{"formula": "RbW4S8", "sg": "P-1", "xc": "r2SCAN+rVV10", "decomposition energy (negative if stable) [meV per atom]": 44, "cohesive energy per atom [eV atom⁻¹]": 5.45}
{"formula": "BaReO3Cl3", "sg": "P2_1", "xc": "r2SCAN+rVV10", "decomposition energy (negative if stable) [meV per atom]": 24}
{"formula": "Mn3Ni4Be2Tl", "sg": "I4/mmm", "xc": "r2SCAN+rVV10", "decomposition energy (negative if stable) [meV per atom]": 84, "D(E_F) [per eV per atom]": 0.26}
{"formula": "TlPb2Te2Br", "sg": "I4/mmm", "xc": "r2SCAN+rVV10", "decomposition energy (negative if stable) [meV per atom]": 30}
{"formula": "NaVB4", "sg": "P6/mmm", "xc": "DFT-r2SCAN", "decomposition energy (negative if stable) [meV per atom]": 44, "D(E_F) [per eV per atom]": 0.10}
{"formula": "RbTi2N3", "sg": "P-3m1", "xc": "DFT-r2SCAN", "decomposition energy (negative if stable) [meV per atom]": 14}
{"formula": "LiOH·H2O", "sg": "Pm", "xc": "r2SCAN+D4", "decomposition energy (negative if stable) [meV per atom]": 20}
{"formula": "gamma-Na2MoO4", "xc": "DFT-r2SCAN", "decomposition energy (negative if stable) [meV per atom]": 37}